Simulation summary

DFT (r2SCAN) gives Hf3GaN (Cmcm) a unit cell volume of 326.4 Å³ and a number of atoms in the cell of 20. PET-OMat-S (machine-learned potential) gives AuCu5Sn6 (P-31m) a unit cell volume (Z = 1) of 243.0 Å³ and a volume per atom of 20.25 Å³.